Computed values

1. LiFe<sub>6</sub>Ge<sub>4</sub> in No. 166: r2SCAN imaginary part of the interband dielectric function at 3 eV 15, imaginary part of the interband dielectric function at 5 eV 9.9
2. TiTaF in No. 8: r2SCAN+rVV10 optical absorption per unit volume of a small spherical particle in water between 400 and 700 nm 16 μm²/μm³, optical absorption per unit volume of a small spherical particle in water between 700 and 1350 nm 6.9 μm²/μm³
3. Ag<sub>3</sub>InCl<sub>2</sub>F<sub>6</sub> in No. 12: r2SCAN formation energy -1.56 eV per atom
4. La6MnSb2 in P-62m: r2SCAN+rVV10 magnitude of the spin contribution to the lanthanum magnetic moment in the presence of SOC 0.37 μB, magnitude of the spin contribution to the manganese magnetic moment in the presence of SOC 4.06 μB, total spin moment M<sub>spin</sub> with spin–orbit coupling (SOC) 1.25 μB per formula unit
5. Ba<sub>2</sub>La<sub>2</sub>Zr<sub>3</sub>TiN<sub>10</sub> in No. 107: PET-MAD-S 1.6 (machine-learned potential) formation energy -1.38 eV per atom
6. Cu<sub>2</sub>NiF<sub>5</sub> in No. 63, at 300 kelvin: r2SCAN+U 50% quantile of the κ<sub>L</sub>-weighted phonon frequency distribution 52 1/cm, 90% quantile of the κ<sub>L</sub>-weighted phonon frequency distribution 155 1/cm
7. ZrP<sub>2</sub>O<sub>6</sub>F<sub>2</sub> in No. 164, holes: HSE06 + spin-orbit coupling maximum power factor divided by relaxation time at 300 K 9.4 ×10¹⁰ W/(m K² s), maximum power factor divided by relaxation time at 600 K 17 ×10¹⁰ W/(m K² s), maximum power factor divided by relaxation time at 900 K 22 ×10¹⁰ W/(m K² s)
8. InGaAsP in No. 115: LAK calculated minimum direct band gap 1.303 eV
9. Ba<sub>2</sub>CuGeSi<sub>2</sub> in No. 69: r2SCAN+rVV10 calculated energy band gap 0.00 eV
10. monoclinic FeNbO4 in P2/c, neutral Nb interstitial, 24-atom cell: PBEsol highest spin moment of any atom 3.496 μB
11. KVP<sub>2</sub>S<sub>7</sub> in No. 5: HSE06 calculated minimum direct energy gap 2.45 eV
12. GaP/Si(001) heterojunction with Sn replacing an interfacial Si atom, 1.69×10¹⁴ atoms/cm²: HSE06 ΔE<sub>seg</sub> (bulk Si → interface) -0.08 eV, band offset shift (GaP − Si) 0.03 eV
13. La2Cu in I4/mmm: r2SCAN C<sub>11</sub> 75.3 GPa, C<sub>12</sub> 26.4 GPa, C<sub>13</sub> 26.4 GPa, C<sub>33</sub> 57.8 GPa, C<sub>44</sub> 22.4 GPa, C<sub>66</sub> 15.6 GPa
14. Sm<sub>3</sub>O<sub>3</sub>(AsO<sub>4</sub>) in No. 14: r2SCAN D<sub>calc</sub> 6.69 g/cm³, formation energy with respect to competing phases 24 meV per atom
15. ScAgGa in No. 71: SevenNet-0 (machine-learned potential) K<sub>0</sub> 80 GPa
16. YCuSi in No. 194: r2SCAN phonon free energy at 50 K 34 meV per atom, phonon free energy at 100 K 31 meV per atom, phonon free energy at 200 K 15 meV per atom, phonon free energy at 298 K -13 meV per atom, phonon free energy at 600 K -139 meV per atom, phonon free energy at 1000 K -366 meV per atom
17. ilmenite LiNbO<sub>3</sub>, point defect Mn<sub>Li</sub>, optimal growth conditions for forming the defect: r2SCAN with HSE06 band edges (remark: further charges may be stable) E<sub>form</sub> at the VBM (q = +6) -9.92 eV, E<sub>form</sub> at the VBM (q = +5) -9.79 eV, E<sub>form</sub> at the VBM (q = +4) -9.39 eV, E<sub>form</sub> at the VBM (q = +3) -8.96 eV, E<sub>form</sub> at the VBM (q = +2) -6.69 eV, E<sub>form</sub> at the VBM (q = +1) -4.03 eV
18. Cs<sub>4</sub>AgI<sub>3</sub> in No. 65, pressurized to 8 GPa: LDA calculated minimum direct band gap 0.991 eV
19. Ca<sub>3</sub>WO<sub>6</sub> in No. 148, point defect H<sub>i</sub>, optimal growth conditions for forming the defect: r2SCAN with HSE06 band edges energy of defect formation with the Fermi level at the gap centre 0.22 eV
20. LaAu4 in I4/mmm, (112) surface: r2SCAN work function 3.87 eV
21. Sr<sub>4</sub>GaON<sub>3</sub> in No. 61: r2SCAN shifted to the HSE06 gap zero-frequency electronic refractive index 2.24, high-frequency relative permittivity 5.02, index of refraction n for 589 nm light 2.38, static electronic birefringence 0.090, birefringence at 589 nm 0.109, energy at which direct absorption first reaches 1 per micrometre 2.91 eV
22. C54 RuAl<sub>2</sub>: LDA volume per atom 13.4 Å³/atom
23. La<sub>0.5</sub>Bi<sub>0.5</sub>ScO<sub>3</sub>/SrZrO<sub>3</sub> heterojunction grown on Sr<sub>0.5</sub>Pb<sub>0.5</sub>Zr<sub>0.5</sub>Sn<sub>0.5</sub>O<sub>3</sub>(001): a dielectric-dependent hybrid + spin-orbit coupling valence band offset (La<sub>0.5</sub>Bi<sub>0.5</sub>ScO<sub>3</sub> relative to SrZrO<sub>3</sub>) 1.058 eV, calculated band gap E<sub>g</sub> of La<sub>0.5</sub>Bi<sub>0.5</sub>ScO<sub>3</sub> 3.853 eV, calculated band gap E<sub>g</sub> of SrZrO<sub>3</sub> 5.917 eV
24. trirutile V<sub>2</sub>WO<sub>6</sub>: r2SCAN calculated Kane energy E<sub>P</sub> of the lowest direct interband transition 0.00 eV